Simulation summary

Calculations on an yttrium antisite on the barium site in barium yttrium tantalate (Ba<sub>2</sub>YTaO<sub>6</sub>) in I4/m with r2SCAN with HSE06 band edges (remark: further charges may be stable) yield a (+/0) level relative to the valence band maximum of 4.66 eV and a (+/0) level's depth below the conduction band minimum of 0.41 eV.
Calculations on glassy silver-germanium-tellurium (13 at.% Ag, 16 at.% Ge and 71 at.% Te) with r2SCAN+rVV10 (remark: a learned potential made the glass; this method failed its lab check; its conductivities tend to be low) yield a diffuson thermal conductivity (Allen-Feldman) at 300 K of 0.152 W/m-K and a 300 K thermal diffusivity of 0.119 mm²/s.
With DFT (r2SCAN), we obtain for Ga<sub>2</sub>AsS in P4/mmm an atomic volume of 18.2 Å³/atom.
Calculations on ZnFe<sub>3</sub>La<sub>2</sub>Sb<sub>4</sub> in P-4m2 with MACE-MPA-0 (machine-learned potential) yield a wavenumber of the lowest-lying optical phonon at the Brillouin zone centre (negative if imaginary) of -36.69 cm-1.
With DFT (r2SCAN), we obtain for Mg2TiTa2N6 in C2/m a ratio of bulk to shear moduli (K/G) of 1.72, a longitudinal sound velocity of 6.67 km s⁻¹, a transverse sound velocity of 3.82 km s⁻¹, an average sound velocity of 4.24 km s⁻¹, a Debye temperature T<sub>D</sub> of 565 K and a theoretical minimum κ<sub>L</sub> of 1.6 W/m-K.
With r2SCAN+rVV10, we obtain for LiCeEuSe3 in Cmcm an energy above hull (E<sub>hull</sub>) of 60 meV atom⁻¹, a cohesive energy (E<sub>coh</sub>) of 4.77 eV atom⁻¹ and a mass density of 5.75 g cm⁻³.
With optB88-vdW, we obtain for CdSiP2 in I-42d an elastic stiffness coefficient c<sub>33</sub> of 100 GPa, an elastic stiffness coefficient c<sub>44</sub> of 53.0 GPa and an elastic stiffness coefficient c<sub>66</sub> of 49.5 GPa.
With hybrid DFT (HSE06), we obtain for Ru<sub>3</sub>W in I4/mmm a calculated VBM–CBM gap of 0.00 eV.
Calculations on AlGaCu<sub>2</sub>Se<sub>4</sub> in I-4 with DFT (r2SCAN) yield a wavenumber of the lowest-lying optical phonon at the Brillouin zone centre (negative if imaginary) of 65.09 cm-1.
Calculations on ZnAg<sub>2</sub>Ba<sub>3</sub> in P4/mmm with DFT (r2SCAN) yield a ⟨ε<sub>2</sub>^inter⟩ (800–2500 nm) of 14.
Calculations on GaAg<sub>6</sub>MgBa<sub>2</sub> in R-3m with DFT (r2SCAN) yield a hyperbolic spectral bandwidth Δ(ħω) of 0.00 eV and a ⟨ε<sub>2</sub>^inter⟩ (800–2500 nm) of 40.
With DFT (r2SCAN), we obtain for AlMoCo<sub>2</sub> in P4/mmm a magnetic moment per atom of 0.00 Bohr magnetons per atom.
With SevenNet-0 (machine-learned potential), we obtain for a neutral He interstitial in La3Te4 in I-43d (28-atom cell, Te-rich) a formation energy E<sub>f</sub> of -0.79 eV.
With hybrid DFT (HSE06), we obtain for NiSnF<sub>6</sub>·6H<sub>2</sub>O in R-3 a calculated minimum direct band gap of 5.45 eV and a calculated band gap with SOC of 5.33 eV.
Calculations on B20 RuGe in P213 with DFT (r2SCAN) yield an a-axis lattice thermal conductivity at 300 K (r2SCAN, phonon BTE) of 8.95 W/m-K, a phonon thermal conductivity along b at 300 K from r²SCAN Boltzmann transport calculations of 8.95 W/m-K, a phonon thermal conductivity along the c axis at 300 K from r2SCAN Boltzmann transport calculations of 8.95 W/m-K, a thermal-conductivity-weighted median phonon mean free path at 300 K from r2SCAN BTE calculations of 33.4 nm, a direction-averaged phonon thermal conductivity of the isotopically pure crystal at 300 K from the Boltzmann transport equation with r2SCAN of 9.33 W/m-K and a four-phonon contribution to the total scattering rate of heat-carrying phonons at 300 K (BTE, r2SCAN) of 4.0 %.
Calculations on AlIn<sub>2</sub>ScN<sub>4</sub> in Amm2 (at a pressure of 15 GPa) with DFT (r2SCAN) yield a unit cell dimension a of 3.313 Å, a lattice constant b of 6.760 Å, a c-axis lattice parameter of 9.156 Å, a mass density of 5.791 g cm⁻³, an average nearest-neighbour interatomic distance of 1.955 Å and a shortest Al–X distance (X in the first shell) of 1.856 Å.
Calculations on GaInSSe in P6<sub>3</sub>mc (+0.75% [1-100]/[0001] shear strain) with r2SCAN+D3(BJ) yield a wavenumber of the lowest-lying optical phonon at the Brillouin zone centre (negative if imaginary) of 18.09 cm-1.
With DFT (r2SCAN), we obtain for Mo<sub>5</sub>W<sub>6</sub>Zr in Immm an imaginary part of the dielectric constant due to interband transitions at 3 eV of 22 and an imaginary part of the dielectric constant due to interband transitions at 5 eV of 22.
With r2SCAN+rVV10 shifted to the HSE06 gap, we obtain for GeAsSe in C2/m a calculated E<sub>onset</sub> − E<sub>g</sub> of 0.15 eV, a direct-transition absorption coefficient α(589 nm) of 5.9 per μm and a theoretical maximum power conversion efficiency of a 0.5 μm thick solar cell from direct absorption of 27.1 %.
With DFT (r2SCAN), we obtain for Pr<sub>2</sub>Ge<sub>2</sub>O<sub>7</sub> in P1 a ΔH<sub>f</sub> of -2.75 eV atom⁻¹.
With r2SCAN+rVV10, we obtain for Ti<sub>5</sub>As<sub>2</sub> in Pmc2<sub>1</sub> a magnetic moment per atom of 0.00 Bohr magnetons per atom.
With DFT (r2SCAN), we obtain for Zr5SbAs2 in I4/mcm a C11 of 247 GPa, a C12 of 73.6 GPa, a C13 of 80.6 GPa, a C33 of 225 GPa, a C44 of 79.5 GPa and a C66 of 78.6 GPa.
With DFT (r2SCAN), we obtain for InZn<sub>2</sub>Au<sub>5</sub> in Cmmm a ⟨ε<sub>2</sub>^inter⟩ (800–2500 nm) of 38.
Calculations on CuTiB in P-3m1 with DFT (PBEsol) (remark: without LO-TO splitting) yield a highest optical phonon frequency at Γ of 991 cm-1.